r²SCAN predicts that Rh4MnV3 (Pmc2_1) has a magnetic moment per formula unit of 0.91 μB. r²SCAN predicts that Nb2Am2O7 (Cmc2_1) has a magnetic moment per formula unit of 0.00 μB.